Computed values

When AlGaCu₂Ir₂Ti₂ (space group P-4m2, No. 115) is calculated with r2SCAN meta-GGA, the Drude plasma energy ħΩ_p is 3.82 eV, the rms electron group velocity at E_F is 3.07 ×10⁵ m/s, the ρλ is 10.9 ×10⁻¹⁶ Ω m², the plasma frequency along the direction where it is lowest is 3.80 eV, the ω_p,max is 3.87 eV and the figure of merit ρλ along the optimal transport axis is 10.7 ×10⁻¹⁶ Ω m².
When IrLa₄Te₂Se (space group P2/m, No. 10) is calculated with r²SCAN+rVV10, the Drude plasma energy ħΩ_p is 2.28 eV, the rms electron group velocity at E_F is 2.92 ×10⁵ m/s, the ρλ is 29.1 ×10⁻¹⁶ Ω m², the plasma frequency along the direction where it is lowest is 1.84 eV, the ω_p,max is 2.65 eV and the figure of merit ρλ along the optimal transport axis is 21.8 ×10⁻¹⁶ Ω m².
When MnNi₂Ac₃O₉ (space group P-3m1, No. 164) is calculated with r²SCAN+U, the Drude plasma energy ħΩ_p is 1.37 eV, the rms electron group velocity at E_F is 3.72 ×10⁵ m/s, the ρλ is 105 ×10⁻¹⁶ Ω m², the plasma frequency along the direction where it is lowest is 1.21 eV, the ω_p,max is 1.45 eV and the figure of merit ρλ along the optimal transport axis is 98.0 ×10⁻¹⁶ Ω m².
We ran r2SCAN meta-GGA on BaPt2Ge (space group Pmmn) and found that its Drude plasma energy ħΩ_p is 3.83 eV, its rms electron group velocity at E_F is 6.24 ×10⁵ m/s, its ρλ is 22.6 ×10⁻¹⁶ Ω m², its plasma frequency along the direction where it is lowest is 1.46 eV, its ω_p,max is 4.80 eV and its figure of merit ρλ along the optimal transport axis is 15.0 ×10⁻¹⁶ Ω m².
When Ca2Ga3Al (space group Fmmm) is calculated with r2SCAN meta-GGA, the Drude plasma energy ħΩ_p is 4.15 eV, the rms electron group velocity at E_F is 5.75 ×10⁵ m/s, the ρλ is 17.5 ×10⁻¹⁶ Ω m², the plasma frequency along the direction where it is lowest is 3.72 eV, the ω_p,max is 4.67 eV and the figure of merit ρλ along the optimal transport axis is 13.3 ×10⁻¹⁶ Ω m².
When Tl2PaPuSe4 (space group P2/m) is calculated with r²SCAN+rVV10, the Drude plasma energy ħΩ_p is 0.89 eV, the rms electron group velocity at E_F is 1.71 ×10⁵ m/s, the ρλ is 111 ×10⁻¹⁶ Ω m², the plasma frequency along the direction where it is lowest is 0.02 eV, the ω_p,max is 1.39 eV and the figure of merit ρλ along the optimal transport axis is 47.1 ×10⁻¹⁶ Ω m².
When Mn₂AgK₃Br₉ (space group P-3m1, No. 164) is calculated with r²SCAN+U+rVV10, the Drude plasma energy ħΩ_p is 1.60 eV, the rms electron group velocity at E_F is 4.62 ×10⁵ m/s, the ρλ is 95.0 ×10⁻¹⁶ Ω m², the plasma frequency along the direction where it is lowest is 1.58 eV, the ω_p,max is 1.61 eV and the figure of merit ρλ along the optimal transport axis is 92.8 ×10⁻¹⁶ Ω m².
When TlEu2Se3 (space group Immm) is calculated with r²SCAN+rVV10, the Drude plasma energy ħΩ_p is 2.32 eV, the rms electron group velocity at E_F is 2.31 ×10⁵ m/s, the ρλ is 31.5 ×10⁻¹⁶ Ω m², the plasma frequency along the direction where it is lowest is 0.63 eV, the ω_p,max is 3.81 eV and the figure of merit ρλ along the optimal transport axis is 14.8 ×10⁻¹⁶ Ω m².
We ran r2SCAN meta-GGA on Sc4NBrCl4 (space group C2/m) and found that its Drude plasma energy ħΩ_p is 1.45 eV, its rms electron group velocity at E_F is 3.43 ×10⁵ m/s, its ρλ is 88.5 ×10⁻¹⁶ Ω m², its plasma frequency along the direction where it is lowest is 0.21 eV, its ω_p,max is 2.49 eV and its figure of merit ρλ along the optimal transport axis is 30.6 ×10⁻¹⁶ Ω m².
We ran r2SCAN meta-GGA on Sn₂Al₂La₅ (space group Cmce, No. 64) and found that its Drude plasma energy ħΩ_p is 1.69 eV, its rms electron group velocity at E_F is 2.32 ×10⁵ m/s, its ρλ is 44.1 ×10⁻¹⁶ Ω m², its plasma frequency along the direction where it is lowest is 1.10 eV, its ω_p,max is 1.93 eV and its figure of merit ρλ along the optimal transport axis is 34.7 ×10⁻¹⁶ Ω m².
We ran r2SCAN meta-GGA on PtIrZrMg (space group F-43m, No. 216) and found that its Drude plasma energy ħΩ_p is 5.87 eV, its rms electron group velocity at E_F is 6.95 ×10⁵ m/s and its ρλ is 10.3 ×10⁻¹⁶ Ω m².
When PdRuHf₂ (space group Fm-3m, No. 225) is calculated with r2SCAN meta-GGA, the Drude plasma energy ħΩ_p is 5.60 eV, the rms electron group velocity at E_F is 5.54 ×10⁵ m/s and the ρλ is 8.99 ×10⁻¹⁶ Ω m².